DFT results

Within rSCAN, V (Fd$\bar{3}$m) is found to have a conventional cell volume (24 atoms) of 327.8 Å³.

Cs2ZnTe2 (P-4m2) was studied in r2SCAN+rVV10, where its unit cell volume equals 190.7 Å³ and its number of formula units Z equals 1.